| crystal | space group | case | theory | remark | result |
|---|---|---|---|---|---|
| Na3Ag3W2O6F6 | R-3 | O-on-F antisite defect | r²SCAN with HSE06 band edges | further charges may be stable | unpaired-electron count n_unp at a net charge of 0 1; unpaired-electron count n_unp at a net charge of -1 0.00 |
| AgCu2PSe4 | I-42m | As substitutional on Se | r²SCAN with HSE06 band edges | - | unpaired-electron count n_unp at a net charge of 0 1; unpaired-electron count n_unp at a net charge of -1 0.00 |
| pyrochlore indium germanate | - | Mg substitutional on In | r²SCAN with HSE06 band edges | further charges may be stable | unpaired-electron count n_unp at a net charge of 0 1; unpaired-electron count n_unp at a net charge of -1 0.00 |
| MgHg3S4 | P-43m | Mn substitutional on Mg | r²SCAN+rVV10 with HSE06 band edges | - | unpaired-electron count n_unp at a net charge of +2 3; unpaired-electron count n_unp at a net charge of +1 4; unpaired-electron count n_unp at a net charge of 0 5 |
| huntite CaMg3(CO3)4 | - | Mg self-interstitial | r²SCAN with HSE06 band edges | further charges may be stable | unpaired-electron count n_unp at a net charge of +2 0.00; unpaired-electron count n_unp at a net charge of +1 1; unpaired-electron count n_unp at a net charge of 0 0.00 |
| Lu2Ti4O11 | C2/c | Cl substitutional on O, site (0.22, 0.15, 0.79), multiplicity 8, Wyckoff letter f | r²SCAN with HSE06 band edges | further charges may be stable | unpaired-electron count n_unp at a net charge of +1 0.00; unpaired-electron count n_unp at a net charge of 0 1 |
| Er2HfS5 | Pnma | S vacancy, Wyckoff position 8d at (0.1, 0.04, 0.66) | r²SCAN with HSE06 band edges | further charges may be stable | unpaired-electron count n_unp at a net charge of +2 0.00; unpaired-electron count n_unp at a net charge of +1 1 |
| Zn5TeSe4 | I-4m2 | Zn vacancy, site 4e at 0 0 0.19 | r²SCAN with HSE06 band edges | further charges may be stable | unpaired-electron count n_unp at a net charge of -1 1; unpaired-electron count n_unp at a net charge of -2 0.00 |
| Fr3Lu(PO4)2 | P-3m1 | O self-interstitial | r²SCAN with HSE06 band edges | - | unpaired-electron count n_unp at a net charge of +1 1; unpaired-electron count n_unp at a net charge of 0 0.00; unpaired-electron count n_unp at a net charge of -1 1; unpaired-electron count n_unp at a net charge of -2 0.00 |
| ilmenite-type calcium tin oxide | - | Li substitutional on Ca | r²SCAN with HSE06 band edges | - | unpaired-electron count n_unp at a net charge of +1 0.00; unpaired-electron count n_unp at a net charge of 0 1; unpaired-electron count n_unp at a net charge of -1 0.00 |
| Ag3NbS4 | P-43m | W substitutional on Nb | r²SCAN+rVV10 with HSE06 band edges | - | unpaired-electron count n_unp at a net charge of +1 0.00; unpaired-electron count n_unp at a net charge of 0 1; unpaired-electron count n_unp at a net charge of -1 2 |
| skutterudite iridium triphosphide | - | P vacancy | r²SCAN with HSE06 band edges | - | unpaired-electron count n_unp at a net charge of 0 1; unpaired-electron count n_unp at a net charge of -1 0.00; unpaired-electron count n_unp at a net charge of -2 1 |
| CuAlSeS | I212121 | N substitutional on S | r²SCAN with HSE06 band edges | further charges may be stable | unpaired-electron count n_unp at a net charge of 0 1; unpaired-electron count n_unp at a net charge of -1 0.00 |
| FeAsS | P21/c | Cl on S's site | r²SCAN with HSE06 band edges | - | unpaired-electron count n_unp at a net charge of +1 0.00; unpaired-electron count n_unp at a net charge of 0 1 |
| La2GaN3 | C2/c | La vacancy, site (0.24, 0.21, 0.85), multiplicity 8, Wyckoff letter f | r²SCAN with HSE06 band edges | - | unpaired-electron count n_unp at a net charge of 0 1; unpaired-electron count n_unp at a net charge of -1 0.00; unpaired-electron count n_unp at a net charge of -3 0.00 |
| monoclinic gallium sesquisulfide | - | Ga-on-S antisite defect, 4a position with (x, y, z) = (0.2, 0.09, 0.63) | r²SCAN with HSE06 band edges | further charges may be stable | unpaired-electron count n_unp at a net charge of +3 0.00; unpaired-electron count n_unp at a net charge of +1 0.00; unpaired-electron count n_unp at a net charge of 0 1; unpaired-electron count n_unp at a net charge of -1 0.00 |